According to HSE06 hybrid DFT, Zn3MgSe4 (I-42m) has a Young's modulus (Y) of 65.9 GPa, a shear modulus of elasticity of 25 GPa and a bulk modulus of elasticity of 59 GPa.